Computed values

compound  symmetry  case  functional  result
(100) Ca2LaGa3HfSi2O14 surface  C2  against: SiC  HSE06, as a correction to r2SCAN  surface ionisation energy calculated with HSE06 8.30 eV; surface HSE06 electron affinity 2.44 eV
Sr2DyBiO6  R-3  -  r2SCAN meta-GGA  electron band mass 0.61 m0
bixbyite In2O3  -  complex formed by gallium substituting for indium and nitrogen substituting for oxygen  HSE06 hybrid DFT  E_bind for Ga_In[0] + N_O[3+] -> (Ga_In-N_O)[3+] (positive if bound) 0.94 eV; E_bind for Ga_In[0] + N_O[2+] -> (Ga_In-N_O)[2+] (positive if bound) 0.99 eV; E_bind for Ga_In[0] + N_O[+] -> (Ga_In-N_O)[+] (positive if bound) 0.60 eV; E_bind for Ga_In[0] + N_O[0] -> (Ga_In-N_O)[0] (positive if bound) 0.11 eV; E_bind for Ga_In[0] + N_O[−] -> (Ga_In-N_O)[−] (positive if bound) -0.02 eV
Ga2S3  P-3m1  (0001) surface  r2SCAN+rVV10  E_surf 0.13 J/m²
Pt6GaSb  Fm-3m  -  SG4  bulk modulus 242 GPa
RbHgMnBr5  C2/c  -  r2SCAN+U+rVV10  hull distance 59 meV atom⁻¹; theoretical density 4.63 g/cc; formation energy per atom including spin-orbit coupling -1.130 eV per atom
(103) MoNi surface  P4/nmm  without spin polarization  r2SCAN meta-GGA  E_surf 2.71 J/m²
LaNiCuSi2  P4/nmm  (001) surface, ending in half a plane of La over Si  r2SCAN meta-GGA  work function 2.04 eV
Pm-3m Cu3Au(100) on Fm-3m Cu(100), fit 3  -  -  r2SCAN+rVV10  work of separation 4.22 J/m²; shortest nearest-neighbor distance across the interface 2.50 Å; contact potential difference 0.0315 eV
Zr4CP2N  P-3m1  -  r2SCAN meta-GGA  intraband plasma frequency 3.65 eV; √⟨v_F²⟩ 4.57 ×10⁵ m/s; bulk resistivity × electron mean free path 17.6 ×10⁻¹⁶ Ω m²; ħω_p,min 2.32 eV; Drude plasma energy (maximum over directions) 4.16 eV; product of bulk resistivity and mean free path (ρ0λ) along the optimal axis 13.9 ×10⁻¹⁶ Ω m²
(212) Mn3Fe surface  P4/mmm  -  r2SCAN meta-GGA  E_surf 2.08 J/m²
Ag2MnSiS4  I-42m  spiral order, spins rotating in 120° steps  DFT-LDA  maximum atom-resolved spin moment 4.257 μ_B; energy relative to the solution from a ferromagnetic initial guess -24.16 meV per Mn atom
(100) Sc3AlO surface  Pm-3m  terminated by Sc2O over ScAl  r2SCAN meta-GGA  work function 3.12 eV
(110) Mn2Al3 surface  P4132  terminated by a half layer of Al over Al  r2SCAN meta-GGA  work function 4.25 eV
BaPdCl6  C2/c  -  r2SCAN+rVV10  a-axis hole mass mh,a 2.6 m0; m*h,b 2.8 m0
La3Cu2In9  Immm  -  r2SCAN meta-GGA  electric field gradient Vzz at Cu -0.83 ×10²¹ V/m²; EFG asymmetry parameter η at the Cu site 0.12; magnitude of the Cu quadrupole coupling constant 4.43 MHz; highest nuclear quadrupole resonance frequency of copper 2.22 MHz